Within r2SCAN, the (11-20) facet of LiMgF3 (lithium magnesium fluoride) [R3c, #161] is found to have a surface energy of 0.87 J/m2.

Within LDA, the (001) surface of C54 TiSi2 [Fddd] (8.6 Å film) is found to have a surface energy of 2.28 J/m2.

Within r2SCAN, the (001) surface of NaSr2Pd2 [Immm] is found to have a surface energy of 0.60 J/m2.

The (11-2) facet of RaSeS [P-1, #2] was studied in r2SCAN+rVV10, where its surface energy equals 0.32 J/m2.

The (210) facet of La3InB (lanthanum indium boride) [Pm-3m, #221] was studied in r2SCAN+rVV10, where its surface energy equals 0.99 J/m2.

The (100) facet of Fe2Co5 intermetallic [C2/m, #12] (12.2-Å-thick slab) was studied in PBE (remark: doubtful: it includes the strain energy of another functional's geometry), where its surface energy equals 2.31 J/m2.

Within PBEsol, the (11-20) surface of NiAl7 [P-6m2] (7.1 Å film) is found to have a surface energy of 1.16 J/m2.

Within LDA, the (11-20) facet of ordered Mg0.5Zn0.5O [R-3m, #166] (6.1-Å-thick slab) (remark: doubtful: it includes the strain energy of another functional's geometry) is found to have a surface energy of 2.00 J/m2.

Within WC, the (100) surface of FeCoB2 [Pmn21] (9.0 Å film) (remark: doubtful: it includes the strain energy of another functional's geometry) is found to have a surface energy of 3.46 J/m2.

The (100) facet of Pt3In8 intermetallic [Pm-3m, #221] was studied in r2SCAN+rVV10, where its surface energy equals 1.07 J/m2.

The (103) facet of SrRh2Sb2 (strontium rhodium antimonide) [I4/mmm, #139] was studied in r2SCAN+rVV10, where its surface energy equals 0.78 J/m2.

The (310) facet of rutile-type SiO2 was studied in r2SCAN+rVV10, where its surface energy equals 1.97 J/m2. In experiments on SiO2 (phase not stated), the mean surface energy is 0.307 J/m² (silica).

The (010) facet of TiSi (titanium silicide) [Cmmm, #65] (10.3-Å-thick slab) was studied in PBE (remark: doubtful: it includes the strain energy of another functional's geometry), where its surface energy equals 1.11 J/m2.

The (11-20) facet of Zn3MgS2Se2 [P3m1, #156] (10.0-Å-thick slab) was studied in r2SCAN (remark: doubtful: it includes the strain energy of another functional's geometry), where its surface energy equals 0.41 J/m2.

Within PBE+D3(BJ), the (001) facet of rock-salt YbS [Fm-3m, #225] (17.0-Å-thick slab) (remark: doubtful: it includes the strain energy of another functional's geometry) is found to have a surface energy of 0.83 J/m2.

The (112) facet of θ-Al2Cu was studied in r2SCAN, where its surface energy equals 1.27 J/m2.